Calculated properties

Sr2ZnWO6 (I4/m) | r²SCANh | total magnetic moment per atom: 0.0 Bohr magnetons per atom
tetragonal Cd2 Cs1 Cu1 Se3 (P4_2/mmc, tetragonal) | HSE | total magnetic moment per atom: 0.0 Bohr magnetons per atom
orthorhombic B4 Mo2 V1 (Immm, orthorhombic) | r²SCAN | total magnetic moment per atom: 0.0 Bohr magnetons per atom
rhombohedral Ba1 Hf1 P2 (R-3m, rhombohedral) | HSE | total magnetic moment per atom: 0.0 Bohr magnetons per atom
rhombohedral Al2 O6 Rb1 Ta1 (R-3, rhombohedral) | r²SCAN | total magnetic moment per atom: 0.0 Bohr magnetons per atom
cubic B1 Ni3 Y1 (Pm-3m, cubic) | r²SCAN | total magnetic moment per atom: 0.0 Bohr magnetons per atom
trigonal B5 P1 S4 (P3m1, trigonal) | HSE | total magnetic moment per atom: 0.0 Bohr magnetons per atom
Pr5C2Cl9 (P-1) | r²SCAN+rVV10 (remark: 4f moments left out) | total magnetic moment per atom: 0.0 Bohr magnetons per atom
trigonal B1 F7 Pb2 (P3, trigonal) | GGA-PBE | total magnetic moment per atom: 0.0 Bohr magnetons per atom
BiCr3S6 (C2/m) | r²SCAN | total magnetic moment per atom: 0.9 Bohr magnetons per atom
tetragonal Ca1 Ge1 Mg4 Pb2 (P4/mmm, tetragonal) | GGA-PBEsol | total magnetic moment per atom: 0.0 Bohr magnetons per atom
orthorhombic ordered Ta0.5Nb0.5N (Imm2, orthorhombic) | r²SCAN | total magnetic moment per atom: 0.0 Bohr magnetons per atom
rhombohedral Bi1 Mn2 O6 Sc1 (R3, rhombohedral), +3.6% uniaxial deformation along [0001] | GGA-PBE | total magnetic moment per atom: 0.8 Bohr magnetons per atom
cubic Al1 Ru3 (Fm-3m, cubic), at the lattice parameters of Cu3Al | r²SCAN | total magnetic moment per atom: 0.4 Bohr magnetons per atom
hexagonal Ag3 La1 Pt2 (P6/mmm, hexagonal) | r²SCAN | total magnetic moment per atom: 0.0 Bohr magnetons per atom
tetragonal Ac1 Al1 Cl6 (P-4, tetragonal) | r²SCAN+rVV10 | total magnetic moment per atom: 0.0 Bohr magnetons per atom